First-principles data

r2SCAN+rVV10 with HSE06 band edges predicts that a Mg-on-Al antisite defect in Al2Mg2S5 (P-3m1) (remark: further charges may be stable) has an emission width at 300 K (electron capture at charge 0) of 0.45 eV.